DFT results

We ran DD-RSH-CAM with spin-orbit coupling on trigonal Mg10Zn10W6ON24Te in P3 and found that its offset of the lowest direct gap above the band gap calculated with DD-RSH-CAM is 0.31 eV.
We ran r²SCAN on monoclinic SrHf(PO4)2 in C2/m and found that its pressure coefficient dω/dp of the highest optical phonon is 4.0 cm-1/GPa, its γi of the highest-frequency mode is 0.19, its lowest Grüneisen parameter among modes from 50 cm-1 upward is -2.3 and its B0 is 59 GPa.
We ran GGA-PBEsol on the point defect Ru_In in monoclinic In2Si2O7 in C2/m (1 of 6 replaced) and found that its total spin magnetic moment of the cell is 1 μB and its highest spin moment of any atom is 0.667 μB.
We ran r²SCAN on tetragonal TlEuMo2O8 in P4/nnc and found that its EFG tensor eigenvalue Vzz for Tl is 7.40 ×10²¹ V/m², its η of the EFG at Tl is 0.00, its EFG tensor eigenvalue Vzz for Mo is -5.63 ×10²¹ V/m², its η of the EFG at Mo is 0.00, its size of the Mo NMR quadrupolar coupling CQ is 2.99 MHz and its highest ν_NQR(Mo) is 0.898 MHz.